* CuAu5 in Cmmm: DFT (r2SCAN) states at the Fermi level per eV per atom of its element (Cu 3d) 0.092, states at the Fermi level per eV per atom of its element (Au 5d) 0.090
* cubic ScZrCoCu in F-43m, No. 216: DFT (r2SCAN) states at the Fermi level per eV per atom of its element (Sc 3d) 0.57, states at the Fermi level per eV per atom of its element (Zr 4d) 0.82, states at the Fermi level per eV per atom of its element (Co 3d) 0.25, states at the Fermi level per eV per atom of its element (Cu 3d) 0.15
* tetragonal LaPtAuIn<sub>2</sub> in P4/nmm, No. 129: DFT (r2SCAN) states at the Fermi level per eV per atom of its element (La 5d) 0.92, states at the Fermi level per eV per atom of its element (La 4f) 0.092, states at the Fermi level per eV per atom of its element (Pt 5d) 0.23, states at the Fermi level per eV per atom of its element (Au 5d) 0.10, states at the Fermi level per eV per atom of its element (In 5s) 0.040, states at the Fermi level per eV per atom of its element (In 5p) 0.55
* La6Sn2CN in Fm-3m: DFT (r2SCAN) states at the Fermi level per eV per atom of its element (La 5d) 0.72, states at the Fermi level per eV per atom of its element (La 4f) 0.093, states at the Fermi level per eV per atom of its element (Sn 5s) 0.009, states at the Fermi level per eV per atom of its element (Sn 5p) 0.17, states at the Fermi level per eV per atom of its element (C 2p) 0.082, states at the Fermi level per eV per atom of its element (N 2p) 0.070
* orthorhombic MoRu in Cmmm, No. 65: DFT (r2SCAN) states at the Fermi level per eV per atom of its element (Mo 4d) 0.48, states at the Fermi level per eV per atom of its element (Ru 4d) 0.34
* monoclinic Y<sub>6</sub>As<sub>3</sub>PSe<sub>2</sub> in C2/m, No. 12: DFT (r2SCAN) states at the Fermi level per eV per atom of its element (Y 4d) 0.44, states at the Fermi level per eV per atom of its element (As 4s) 0.002, states at the Fermi level per eV per atom of its element (As 4p) 0.071, states at the Fermi level per eV per atom of its element (P 3p) 0.062, states at the Fermi level per eV per atom of its element (Se 4p) 0.062
* Ca3Ag3Al in C2/m: DFT (r2SCAN) states at the Fermi level per eV per atom of its element (Ca 3d) 0.51, states at the Fermi level per eV per atom of its element (Ag 4d) 0.045, states at the Fermi level per eV per atom of its element (Al 3p) 1.02
* Ca2Pt2Ga in C2/c: DFT (r2SCAN) states at the Fermi level per eV per atom of its element (Ca 3d) 0.17, states at the Fermi level per eV per atom of its element (Pt 5d) 0.14, states at the Fermi level per eV per atom of its element (Ga 4s) 0.025, states at the Fermi level per eV per atom of its element (Ga 4p) 0.63